First-principles data

Q: What does revPBE+D3 give for wurtzite cadmium telluride (space group P63mc, hexagonal)?
A: The unit cell volume is 136.5 Å³, the number of formula units Z is 2 and the volume per atom is 34.13 Å³.

Task: estimate the PET-OMat-S (machine-learned potential) result for Ge7 Si1 (space group P-43m, cubic).
Answer: unit cell volume 187.3 Å³, number of formula units Z 1 and volume per atom 23.42 Å³